First-principles data

[r2SCAN+rVV10] HoTe2O5Cl [P-1]: stiffness coefficient c11 = 130 GPa, stiffness coefficient c12 = 31.6 GPa, stiffness coefficient c13 = 15.0 GPa, stiffness coefficient c22 = 106 GPa, stiffness coefficient c23 = 16.5 GPa, stiffness coefficient c33 = 41.5 GPa
[r²SCAN] lanthanum cobalt ruthenium boride (LaCoRu2B2) [Cmmm]: stiffness coefficient c44 = 80.0 GPa, stiffness coefficient c55 = 104 GPa, stiffness coefficient c66 = 114 GPa
[r²SCAN] Mg5In6 intermetallic [P-1]: stiffness coefficient c24 = -0.2 GPa, stiffness coefficient c25 = 1.6 GPa, stiffness coefficient c26 = -0.2 GPa, stiffness coefficient c34 = -0.6 GPa, stiffness coefficient c35 = -2.4 GPa, stiffness coefficient c36 = 0.1 GPa
[r²SCAN] phenakite (beryllium orthosilicate): stiffness coefficient c15 = 0.0 GPa
[r²SCAN] MgCd2ZnO4 [Imma]: stiffness coefficient c44 = 75.1 GPa, stiffness coefficient c55 = 72.1 GPa, stiffness coefficient c66 = 53.2 GPa
[r²SCAN] MnSc2S4 [Fd-3m]: stiffness coefficient c11 = 104 GPa, stiffness coefficient c12 = 62.7 GPa, stiffness coefficient c44 = 37.8 GPa
[r²SCAN] K3YF6 [P21/c]: stiffness coefficient c44 = 14.4 GPa, stiffness coefficient c55 = 10.7 GPa, stiffness coefficient c66 = 16.7 GPa, stiffness coefficient c15 = 0.1 GPa, stiffness coefficient c25 = -2.3 GPa, stiffness coefficient c35 = 5.6 GPa
[r²SCAN] Zn2GaAl2 intermetallic [C2/m] (remark: elastically unstable): stiffness coefficient c44 = -4.6 GPa, stiffness coefficient c55 = 7.7 GPa, stiffness coefficient c66 = 4.2 GPa, stiffness coefficient c15 = -28.1 GPa, stiffness coefficient c25 = -0.5 GPa, stiffness coefficient c35 = -11.8 GPa
[r²SCAN] Cs2LiPO4 [Cmc2_1]: stiffness coefficient c11 = 94.2 GPa, stiffness coefficient c12 = 18.7 GPa, stiffness coefficient c13 = 14.9 GPa, stiffness coefficient c22 = 46.1 GPa, stiffness coefficient c23 = 17.2 GPa, stiffness coefficient c33 = 62.6 GPa
[r²SCAN] SrTa2O6 (strontium metatantalate) [C2/m]: stiffness coefficient c11 = 153 GPa, stiffness coefficient c12 = 80.4 GPa, stiffness coefficient c13 = 73.1 GPa, stiffness coefficient c22 = 265 GPa, stiffness coefficient c23 = 50.5 GPa, stiffness coefficient c33 = 136 GPa
[r²SCAN] titanium bismuth antimonide (Ti2BiSb3) [Fmm2]: stiffness coefficient c11 = 137 GPa, stiffness coefficient c12 = 55.3 GPa, stiffness coefficient c13 = 57.7 GPa, stiffness coefficient c22 = 169 GPa, stiffness coefficient c23 = 53.7 GPa, stiffness coefficient c33 = 179 GPa
[r²SCAN] Rh5AgZn6 intermetallic [Immm]: stiffness coefficient c11 = 295 GPa, stiffness coefficient c12 = 149 GPa, stiffness coefficient c13 = 95.5 GPa, stiffness coefficient c22 = 236 GPa, stiffness coefficient c23 = 150 GPa, stiffness coefficient c33 = 295 GPa
[r²SCAN] rubidium gold carbide (RbAuC2) [P4/mmm]: stiffness coefficient c11 = 26.3 GPa, stiffness coefficient c12 = 15.3 GPa, stiffness coefficient c13 = 0.5 GPa, stiffness coefficient c33 = 390 GPa, stiffness coefficient c44 = 1.0 GPa, stiffness coefficient c66 = 15.6 GPa
[r2SCAN+rVV10] KIn(C2O4)2·4H2O [I4_1/a] (remark: elastically unstable): stiffness coefficient c11 = 110 GPa, stiffness coefficient c12 = 29.4 GPa, stiffness coefficient c13 = 20.1 GPa, stiffness coefficient c33 = 49.3 GPa, stiffness coefficient c44 = 15.5 GPa, stiffness coefficient c66 = -0.1 GPa
[r²SCAN] Nd2(HPO3)3·H2O [P2_1/c]: stiffness coefficient c46 = -0.5 GPa
[r²SCAN] Sr3AlO4F [I4/mcm]: stiffness coefficient c11 = 155 GPa, stiffness coefficient c12 = 65.5 GPa, stiffness coefficient c13 = 65.8 GPa, stiffness coefficient c33 = 206 GPa, stiffness coefficient c44 = 71.6 GPa, stiffness coefficient c66 = 61.8 GPa